DFT results

According to r²SCAN, PrMgNi4 [F-43m] has a plasma energy ħω_p of 3.34 eV, a r.m.s. Fermi speed of 3.47 ×10⁵ m/s, a ρλ of 16.3 ×10⁻¹⁶ Ω m² and a transport spin polarization P_t of -31 %.

At the r2SCAN+rVV10 with HSE06 band edges level, N at the Te position (NTe) in CsHoCdTe₃ [#63] (8f site at (0, 0.38, 0.54)) (remark: 4f levels left out) shows a transition level ε(+1/−1) measured from the VBM of 0.29 eV and a transition level ε(+1/−1) measured down from the CBM of 1.91 eV.